Calculated properties

At the r²SCAN level, Na2HAt (P4/nmm, tetragonal) shows an effective mass of holes in the a–b plane of 2.2 m0 and a hole effective mass along [001] of 0.73 m0. According to r²SCAN, KPuP2S7 (P21/c, monoclinic) has a hole effective mass along [001] of 26 m0. According to r2SCAN+rVV10, Tl2O (R-3m, rhombohedral) has an effective mass of holes in the a–b plane of 0.53 m0 and a hole effective mass along [001] of 0.27 m0. At the r2SCAN+rVV10 level, BaIn4Se7 (Pmn21) shows a b-axis hole mass mh,b of 0.43 m0, a hole effective mass along [001] of 4.4 m0 and a hole effective mass along a of 4.7 m0.